First-principles data

When Pd4SiGe (Imma) is calculated with vdW-DF3-opt2, the unit cell volume is 362.3 Å³, the number of formula units Z is 4 and the volume per atom is 15.09 Å³.
When Ti4CdC3 (P63/mmc) is calculated with r2SCAN meta-GGA, the cell volume (16 atoms) is 200.8 Å³.